Cu4TiSi (Cmcm) by DFT (r2SCAN) -> cell volume (Z = 4) 302.4 Å³
MoCaO3 (I4/mcm) by DFT-PBEsol -> conventional cell volume 234.4 Å³, number of atoms in the cell 20
In2Te3 (R-3c) by DFT-PBEsol -> volume of the unit cell (hexagonal axes) 959.1 Å³, number of atoms in the cell 30
Heusler Co2TiSi by DFT (r2SCAN) -> unit cell volume (16 atoms) 186.6 Å³
Sr2Pt3Sb4 (P-4m2) by DFT (r2SCAN) -> volume of the unit cell 233.0 Å³, number of atoms in the cell 9
Pb2SSe (Pmn21) by DFT (LDA) -> conventional cell volume 206.1 Å³, number of atoms in the cell 8, volume per atom 25.76 Å³
NbZrB4 (P6/mmm) by LAK -> cell volume V 59.79 Å³, number of formula units Z 1
CuLu2LiSe4 (P21/c) by DFT (r2SCAN) -> unit cell volume (32 atoms) 734.4 Å³
LiSc2NbO6 (P21/c) by r2SCAN+D3(BJ) -> volume of the unit cell 215.9 Å³, number of atoms in the cell 20
C2Te (R-3m) by r2SCAN+rVV10 -> volume of the unit cell (hexagonal axes) 500.3 Å³, number of formula units Z 9
cubic ZrO2 by hybrid DFT (HSE06) -> volume of the unit cell 130.3 Å³, number of formula units Z 4, volume per atom 10.86 Å³
cubic GaSb by DFT (LDA) -> unit cell volume 222.2 Å³, number of formula units Z 4